Calculated properties

Formula	Space group	Theory	Result
Rb3Mg2Cl7	I4/mmm, no. 139	r2SCAN+rVV10	volume of the conventional unit cell (Z = 2) 639.4 Å³
CdHfF6	P3, no. 143	SevenNet-l3i5 (machine-learned potential)	cell volume 424.9 Å³; number of atoms in the cell 24
Na2Ti3O7	P21/m, no. 11	HSE06+D3	conventional cell volume (24 atoms) 279.4 Å³; volume per atom 11.64 Å³
CaB6	Pm-3m, no. 221	MACE-MPA-0 (machine-learned potential)	unit-cell volume (7 atoms) 70.40 Å³
C3H6N8O3	P21/c	r2SCAN+rVV10	cell volume 707.2 Å³; number of atoms in the cell 80
greenockite (CdS)	-	r2SCAN+SOC	unit cell volume 101.5 Å³; number of atoms in the cell 4
marcasite CrSb2	-	r2SCANh	cell volume V 141.3 Å³; number of atoms in the cell 6
Mg	Fd-3m, no. 227	GGA-PBEsol	unit cell volume (24 atoms) 560.2 Å³
BiOI	Pnma, no. 62	PBEsol+D3	volume of the unit cell 292.4 Å³; number of formula units Z 4; volume per atom 24.37 Å³
K2PtBr4	P4/mmm	rev-vdW-DF2	cell volume (Z = 1) 230.7 Å³; volume per atom 32.95 Å³
α-SrSi2	-	PET-OMat-S (machine-learned potential)	cell volume 282.3 Å³; number of atoms in the cell 12; volume per atom 23.53 Å³
FePtNi2B2	Fmm2, no. 42	GGA-PBEsol	unit cell volume (Z = 4) 228.1 Å³
Be2SnGeSb2As2	C2	GGA-PBEsol	volume of the conventional unit cell 375.2 Å³; number of formula units Z 2; volume per atom 23.45 Å³
Tl2SBr6	Fm-3m, no. 225	HSE06 hybrid DFT	unit cell volume 1131 Å³; number of atoms in the cell 36
ClF3	Cmc21	rev-vdW-DF2	unit cell volume (16 atoms) 234.1 Å³; volume per atom 14.63 Å³
Be3Mn2O5	Cmc21	r2SCAN+U+rVV10	volume of the unit cell 351.6 Å³; number of formula units Z 4